| crystal | symmetry | functional | remark | total magnetic moment per formula unit [μB] |
|---|---|---|---|---|
| tetragonal lead bismuth vanadium oxide (Pb2BiVO6) | P4/mmm | PBEsol+U | not the ground state | 1.04 |